With HSE03+SOC, we obtain for Mg4Cd2STe5 (P3m1) a mean atomic volume of 25 Å³/atom.

Calculations on VNi (I4_1/amd) with MEAM (force field) yield a mean atomic volume of 13 Å³/atom.

With DFT-r2SCAN, we obtain for Hf2FeCo (P4/mmm) a mean atomic volume of 16 Å³/atom.

Calculations on CsNbCl6 (R-3) (at 4 GPa) with DFT-PBEsol yield a mean atomic volume of 24 Å³/atom.